First-principles data

## hexagonal W3TaBa2N9 (P6_3/m, no. 176)
DFT (r2SCAN) results
energy of formation: -0.87 eV/atom

## BaTiP2 (P4/nmm)
hybrid DFT (HSE06) results
remark: doubtful: it includes the strain energy of another functional's geometry
energy of formation: -1.18 eV/atom

## NiAuAs2 (P-3m1)
DFT (r2SCAN) results
energy of formation: -0.08 eV/atom

## monoclinic PuCr2K2S6 (C2/m, no. 12)
DFT (r2SCAN) results
energy of formation: -1.44 eV/atom

## orthorhombic manganese(II) metasilicate (Pbcn, no. 60)
r²SCAN+U results
energy of formation: -2.71 eV/atom
observed: MnSiO3 (rhodonite, P-1): formation enthalpy -315.6 kcal/mol (298 K)

## monoclinic Ni4TiHf3Ge4 (Pm, no. 6)
DFT (r2SCAN) results
energy of formation: -0.74 eV/atom

## tetragonal Co4YP2 (P4_2/mnm, no. 136)
DFT (r2SCAN) results
energy of formation: -0.69 eV/atom

## rhombohedral AlInSe3 (R3m, no. 160)
SevenNet-l3i5+D3(BJ) (machine-learned potential) results
energy of formation: -0.65 eV/atom

## tetragonal trinickel phosphide
r²SCAN-L results
energy of formation: -0.37 eV/atom
observed: formation enthalpy -52.57 kcal/mol (298 K)

## orthorhombic IrRh2MnO8 (Cmmm, no. 65)
r²SCAN+U results
energy of formation: -1.25 eV/atom

## monoclinic Hf2VSSe5 (Cm, no. 8)
DFT (LDA) results
remark: doubtful: it includes the strain energy of another functional's geometry
energy of formation: -1.11 eV/atom

## rhombohedral zirconium dinitrate oxide (R-3, no. 148)
r²SCAN+rVV10 results
energy of formation: -1.28 eV/atom

## tetragonal LaC2 (I4/mmm)
DFT (r2SCAN) results
energy of formation: -0.32 eV/atom
observed: formation enthalpy -17 kcal/mol (298 K)

## orthorhombic Sn7Ag5Sr (Imm2, no. 44)
DFT (r2SCAN) results
energy of formation: -0.02 eV/atom

## tetragonal In3HfSc2 (P4/mmm, no. 123)
DFT-PBEsol results
energy of formation: -0.40 eV/atom

## trigonal Al2Fe3Si (P-3m1, no. 164)
DFT (r2SCAN) results
energy of formation: -0.20 eV/atom

## orthorhombic Ni3CuO4 (Fmmm, no. 69)
r²SCAN-L results
remark: doubtful: it includes the strain energy of another functional's geometry
energy of formation: -0.98 eV/atom

## tetragonal ZnTl4Br6 (P4/mnc, no. 128)
r²SCAN+rVV10 results
energy of formation: -0.96 eV/atom

## NiAl0.5Sc0.5 (Pm-3m, no. 221), substitutionally disordered alloy
DFT (r2SCAN) results
energy of formation: -0.55 eV/atom

## tetragonal Cu4BaSeS2 (P4/mmm, no. 123)
DFT (r2SCAN) results
energy of formation: -0.71 eV/atom

## orthorhombic ZnZr2N (Cmcm, no. 63)
DFT (r2SCAN) results
energy of formation: -1.15 eV/atom

## cubic IrCoTiZr (F-43m, no. 216)
DFT (r2SCAN) results
energy of formation: -0.64 eV/atom

## cubic HgNi7 (Fm-3m, no. 225)
MACE-MPA-0 (machine-learned potential) results
energy of formation: 0.18 eV/atom

## orthorhombic GeSCl2 (Pna2_1, no. 33)
hybrid DFT (HSE06) results
energy of formation: -0.79 eV/atom

## monoclinic Bi3SnIn4Au4 (Pm, no. 6)
PET-MAD-S 1.6 (machine-learned potential) results
energy of formation: -0.15 eV/atom

## monoclinic OsAc3Br3 (P2_1/m, no. 11)
r²SCAN+rVV10 results
energy of formation: -1.40 eV/atom

## tetragonal LaCaSr (P4/nmm, no. 129)
DFT (r2SCAN) results
energy of formation: 0.03 eV/atom

## RbY2AgTe4 (Cmcm)
r²SCAN+rVV10 results
energy of formation: -1.36 eV/atom

## monoclinic PrSO5H (P2_1/c, no. 14)
DFT (r2SCAN) results
energy of formation: -2.27 eV/atom

## Li2BaSnTe4 (I-42m)
r²SCAN+rVV10 results
energy of formation: -1.06 eV/atom

## monoclinic YLiI3 (P2_1/m, no. 11)
r²SCAN+rVV10 results
energy of formation: -1.39 eV/atom

## rhombohedral ZnPtSrBa (R3m, no. 160)
rMS-RPBEl results
remark: doubtful: it includes the strain energy of another functional's geometry
energy of formation: -0.54 eV/atom